r2SCAN predicts that Sr2Cu4AgSb3 [P-4m2] has a mean Bader basin volume (Sr) of 19.2 Å³, a mean Bader basin volume (Cu) of 16.6 Å³, a mean Bader basin volume (Ag) of 21.9 Å³ and a mean Bader basin volume (Sb) of 29.7 Å³.
r2SCAN+rVV10 predicts that C$_4$H$_6$ClN$_3$O$_4$ [P2$_1$/c] has a mean Bader basin volume (C) of 8.5 Å³, a mean Bader basin volume (H) of 3.9 Å³, a mean Bader basin volume (O) of 16.5 Å³, a mean Bader basin volume (N) of 14.7 Å³ and a mean Bader basin volume (Cl) of 5.4 Å³.
r2SCAN predicts that the La-Ru-In compound La$_3$RuIn [P2$_1$/m] has a mean Bader basin volume (La) of 27.9 Å³, a mean Bader basin volume (Ru) of 27.3 Å³ and a mean Bader basin volume (In) of 40.5 Å³.
r2SCAN gives GaZn$_3$NdBaO$_7$ [P6$_3$mc] a mean Bader basin volume (Ba) of 26.1 Å³, a mean Bader basin volume (Nd) of 16.5 Å³, a mean Bader basin volume (Zn) of 10.9 Å³, a mean Bader basin volume (Ga) of 8.8 Å³ and a mean Bader basin volume (O) of 14.8 Å³.
r2SCAN+rVV10 predicts that C$_{12}$H$_{12}$F$_6$N$_2$O$_4$Si [P2$_1$/c] has a mean Bader basin volume (N) of 13.0 Å³, a mean Bader basin volume (H) of 4.1 Å³, a mean Bader basin volume (Si) of 2.3 Å³, a mean Bader basin volume (C) of 9.1 Å³, a mean Bader basin volume (O) of 16.7 Å³ and a mean Bader basin volume (F) of 14.6 Å³.
r2SCAN predicts that Pd8Au2Se [Imm2] has a mean Bader basin volume (Pd) of 16.0 Å³, a mean Bader basin volume (Au) of 17.9 Å³ and a mean Bader basin volume (Se) of 14.4 Å³.
r2SCAN+U gives the lanthanum titanium oxide La$_5$Ti$_5$O$_{17}$ [Pnnm] a mean Bader basin volume (La) of 17.9 Å³, a mean Bader basin volume (Ti) of 6.9 Å³ and a mean Bader basin volume (O) of 12.8 Å³.
r2SCAN gives the Y-Sc-Pd-In compound YSc$_2$Pd$_4$In [R$\bar{3}$m] a mean Bader basin volume (Y) of 14.2 Å³, a mean Bader basin volume (Sc) of 11.1 Å³, a mean Bader basin volume (Pd) of 23.4 Å³ and a mean Bader basin volume (In) of 18.6 Å³.
r2SCAN+U gives the copper manganese fluoride CuMnF$_6$ [P$\bar{1}$] a mean Bader basin volume (Cu) of 8.6 Å³, a mean Bader basin volume (Mn) of 6.2 Å³ and a mean Bader basin volume (F) of 12.9 Å³.
r2SCAN+U gives FeAlO$_5$P [P2$_1$/c] a mean Bader basin volume (Fe) of 11.0 Å³, a mean Bader basin volume (Al) of 3.5 Å³, a mean Bader basin volume (P) of 2.7 Å³ and a mean Bader basin volume (O) of 16.2 Å³.
r2SCAN predicts that the Nb-Ni-Pt compound NbNi$_4$Pt [F$\bar{4}$3m] has a mean Bader basin volume (Nb) of 12.4 Å³, a mean Bader basin volume (Ni) of 10.6 Å³ and a mean Bader basin volume (Pt) of 18.0 Å³.
r2SCAN+rVV10 gives (SeCl3)(AsF6) [P21/c] a mean Bader basin volume (As) of 5.0 Å³, a mean Bader basin volume (Se) of 15.3 Å³, a mean Bader basin volume (Cl) of 29.4 Å³ and a mean Bader basin volume (F) of 14.9 Å³.